Computed values

* Au(001)/BiOCl(001) (matlockite type) interface: r2SCAN+rVV10 (remark: this method failed a lab check: a work of adhesion's change between two substrates) work of separation 0.430 J/m², work of adhesion (at most twice the metal's surface energy) 0.428 J/m², contact angle 134 degrees
* a-Si0.6La0.24Al0.16O1.8: r2SCAN+rVV10 (remark: a learned potential made the glass; this method failed its lab check; its conductivities tend to be low) Allen-Feldman thermal conductivity at 300 K 0.728 W/(m K), thermal diffusivity at 300 K 0.382 mm²/s
* rhombohedral AuAgF6 [R-3]: HSE06 with spin–orbit coupling undoped conductivity over relaxation time (a, 900 K) 0.0084 ×10¹⁸ per Ω m s, undoped conductivity over relaxation time (c, 900 K) 0.0092 ×10¹⁸ per Ω m s
* diamond cubic Si [Fd-3m], N on Si's site next to interstitial Ni: hybrid DFT (HSE06) (remark: the host may rearrange around N_Si–Ni_i(-1)) binding energy (positive if they attract) (Fermi level at mid-gap) 0.54 eV, binding energy (positive if they attract) (Fermi level at the conduction band's bottom) 0.90 eV
* orthorhombic iron monoboride (FeB) [Cmcm]: DFT (r2SCAN) net magnetic moment 0.96 μB/atom; vs expt.: FeB (Pnma): saturation moment per atom = 0.56 μB (extrapolated to 0 K)
* film of HfS2(0001) on SiS2(100): r2SCAN+rVV10 work of separation 0.13 J/m², shortest distance across 3.52 Å, interface dipole 0.08 eV
* monoclinic AmI3O9 [P21/c]: DFT (r2SCAN) net magnetic moment 0.46 μB/atom
* rhombohedral Zr5Hf3N8 [R-3m]: DFT (r2SCAN) plasma frequency 7.39 eV, rms Fermi velocity 8.87 ×10⁵ m/s, resistivity times mean free path 8.32 ×10⁻¹⁶ Ω m², lowest plasma frequency 7.03 eV, highest plasma frequency 7.57 eV, resistivity times mean free path along best axis 8.03 ×10⁻¹⁶ Ω m²
* orthorhombic Cr3B4 [Immm]: revPBE+D3 net magnetic moment 0.00 μB/atom
* orthorhombic Co2Y3Si2 [Pbcm]: DFT (r2SCAN) largest spin moment within a sphere 0.31 μB, best other order less best altermagnet -6.0 meV per magnetic atom
* rhombohedral InCu9Mg2 [R-3m]: DFT (r2SCAN) quadrupole coupling size (In) 177 MHz, highest NQR line (In) 29.5 MHz
* film of Cu(110) on cubic HfO2(110), fit 4: r2SCAN+rVV10 (remark: this method failed a lab check: work of separation) work of separation 1.35 J/m²
* rhombohedral Sr6YRhB6O18 [R-3], neutral missing B atom (v_{B}), B-rich: DFT (r2SCAN) unrelaxed formation energy 10.24 eV, change of net moment 1 μB
* V4FePt5 [P4/mmm]: DFT (r2SCAN) elastic constant (C11) 537 GPa, elastic constant (C12) 77.0 GPa, elastic constant (C13) 157 GPa, elastic constant (C33) 421 GPa, elastic constant (C44) 150 GPa, elastic constant (C66) 72.8 GPa
* Zr2CoH5 [P4/ncc]: r2SCAN with spin–orbit coupling spin magnetisation 0.22 T
* trigonal AlAg6F8 [P-3m1]: DFT (r2SCAN) mean Bader basin volume (Ag) 19.1 Å³, mean Bader basin volume (Al) 3.0 Å³, mean Bader basin volume (F) 13.1 Å³
* orthorhombic Fe2GdBaO5 [Pmma], at 300 K: r2SCAN+U cubic forces at classical thermal displacements percent of harmonic 17, four phonon percent of heat carrying phonons scattering 8, tunnelling percent of conductivity 16
* tetragonal AuMgCa [I4/mmm]: DFT (r2SCAN) absorption of a small sphere in water (400 to 700 nm) 31 μm²/μm³, absorption of a small sphere in water (700 to 1350 nm) 3.2 μm²/μm³
* hexagonal AlNiLa3S7(10-10) [P63], top layer S, then LaS, from the bulk band edges: DFT (r2SCAN) surface electron affinity 3.94 eV
* CaMnB2O5 [P21/c]: r2SCAN+U elastic constant (C46) 1.3 GPa
* monoclinic MnBiO2Cl [P21/m]: r2SCAN+U+rVV10 shifted to the HSE06 gap onset of direct absorption at 1 per μm 3.97 eV, calculated onset above band gap 0.14 eV, onset of direct absorption at 10 per μm 4.72 eV, direct absorption at 589 nm 0.00 per μm, efficiency of an ideal solar cell 0.5 μm thick by direct absorption 0.0 %
* orthorhombic TaY3B7 [Cmcm]: DFT (r2SCAN) shear modulus 140 GPa, Young's modulus 330 GPa, Poisson ratio 0.17, density 6.44 g/cm³, hydrostatic bulk modulus 168 GPa, universal anisotropy index 0.11
* Co2Ni8Pd [C2/m]: DFT (r2SCAN) shear modulus 97.8 GPa, Young's modulus 255 GPa, Poisson ratio 0.30, density 9.54 g/cm³, hydrostatic bulk modulus 216 GPa, universal anisotropy index 1.0
* rhombohedral CsNS3 [R3m]: hybrid DFT (HSE06) (remark: doubtful: the cell may not be fully relaxed) calculated smallest direct gap 0.857 eV, elastic constant C44 -1.33 GPa